DFT results

| formula | space group | method | area-weighted surface energy of the Wulff shape (MLIP-relaxed slabs, no DFT relaxation) [J/m^2] | Wulff area fraction of the main facet family from slabs relaxed with a machine-learning potential but not with DFT [%] | flatness of the Wulff construction from slabs optimized with a machine-learned interatomic potential and not with DFT | elongation of the Wulff construction from slabs optimized with a machine learning interatomic potential but not with DFT | Wulff particle sphericity Ψ (surface slabs relaxed by a machine-learning force field, not DFT) |
|---|---|---|---|---|---|---|---|
| alpha-PbO2-type SnO2 | Pbcn | a learned potential, on slabs that it relaxed and DFT didn't | 1.78 | 42 | 1.07 | 1.05 | 0.95 |